First-principles data

* orthorhombic Pr₄O₃Br₄ in Pmm2, orthorhombic: r²SCAN unit cell volume 255.9 Å³, number of atoms in the cell 11
* monoclinic InYCl₆ in C2, monoclinic: vdW-DF-cx unit cell volume (16 atoms) 449.9 Å³, volume per atom 28.12 Å³
* hexagonal Ta₂HfB₂C₂ in P6̄m2, hexagonal: r²SCAN unit cell volume (21 atoms) 222.4 Å³
* hexagonal yttrium fluoroselenide in P6₃/mmc, hexagonal: GGA-PBEsol unit cell volume 250.9 Å³, number of formula units Z 4
* orthorhombic Ti₂HgO₅ in Cmcm, orthorhombic: r²SCAN unit cell volume 407.4 Å³, number of formula units Z 4
* orthorhombic NbTa₃K₄O₁₂ in Amm2, orthorhombic: r²SCAN unit cell volume 511.2 Å³, number of formula units Z 2
* orthorhombic Pt₂PdPbO₆ in Cmmm, orthorhombic: r²SCAN unit cell volume (20 atoms) 250.9 Å³
* rhombohedral AgBC₄PN₃ in R3m, rhombohedral: r²SCAN unit cell volume (hexagonal axes, 30 atoms) 608.9 Å³
* rhombohedral GaIrSi₆ in R3̄m, rhombohedral: r²SCAN unit cell volume (hexagonal axes, 144 atoms) 2677 Å³
* tetragonal CuIr₃Hf₂Si₄ in P4̄m2, tetragonal: HSEsol unit cell volume (Z = 1) 150.2 Å³
* Mg2Cd2TeS3 in Pm: GGA-PBEsol (remark: doubtful: it relaxed to a cell whose proportions differ from the given one's by over 8%) unit cell volume (8 atoms) 212.9 Å³
* monoclinic Hg₅Ir₂ in C2/m, monoclinic: HISS unit cell volume 308.7 Å³, number of atoms in the cell 14
* orthorhombic AuSc₂S in Cmcm, orthorhombic: r²SCAN unit cell volume (16 atoms) 306.9 Å³, volume per atom 19.18 Å³
* orthorhombic IrNb₂HfO₈ in Cmmm, orthorhombic: r²SCAN unit cell volume 282.2 Å³, number of atoms in the cell 24, volume per atom 11.76 Å³
* TiCoRuGe in F-43m: r²SCAN unit cell volume 210.6 Å³, number of formula units Z 4
* tetragonal Mn₂CrCa₂P₂O₂ in I4/mmm, tetragonal: r²SCAN unit cell volume (Z = 2) 267.5 Å³, volume per atom 14.86 Å³